When InCo2Mg in P4/mmm is calculated with DFT (PBEsol), the cell volume is 55.27 Å³ and the number of atoms in the cell is 4.
We ran r2SCAN meta-GGA on Cu2Sb (dicopper antimonide) in P4/nmm and found that its cell volume (Z = 2) is 96.84 Å³.
We ran r2SCAN meta-GGA on Cs5Mo4AsO16 in P-1 and found that its cell volume is 1068 Å³, its number of formula units Z is 2 and its volume per atom is 20.53 Å³.
When IrCa3O6 in Fm-3m is calculated with MACE-MPA-0 (machine-learned potential), the cell volume (40 atoms) is 557.1 Å³.
We ran r2SCAN+rVV10 on CrAlScFeTe6 in P21/m and found that its cell volume is 604.2 Å³, its number of formula units Z is 2 and its volume per atom is 30.21 Å³.
We ran DFT-LDA on AgMgKTe2 in I-4m2 and found that its cell volume is 284.4 Å³ and its number of formula units Z is 2.
We ran Hartree-Fock+SOC on chalcopyrite silver gallium ditelluride and found that its cell volume (16 atoms) is 553.5 Å³.
When Ti2PdAuAl2 in P-6m2 is calculated with r2SCAN meta-GGA, the cell volume (Z = 1) is 95.58 Å³.